Task: estimate the r²SCAN result for Pt3In2Sn2 [C2/m].
Answer: free-carrier plasma energy without interband screening 5.32 eV, unscreened plasma energy (minimum over polarisation directions) 4.09 eV, ħω of the lowest plasmon 13.01 eV, localised surface plasmon Q factor (−ε<sub>1</sub>/ε<sub>2</sub>) for 633 nm light 0.29, percentage of solar radiation absorbed by an opaque slab 39 % and T<sub>vis</sub> of a 10 nm film 29 %

Q: What does r²SCAN give for Pd<sub>2</sub>AuBi<sub>2</sub> [#127]?
A: The free-carrier plasma energy without interband screening is 4.55 eV, the unscreened plasma energy (minimum over polarisation directions) is 4.19 eV, the ħω of the lowest plasmon is 10.41 eV, the localised surface plasmon Q factor (−ε<sub>1</sub>/ε<sub>2</sub>) for 633 nm light is 0.17, the percentage of solar radiation absorbed by an opaque slab is 36 % and the T<sub>vis</sub> of a 10 nm film is 20 %.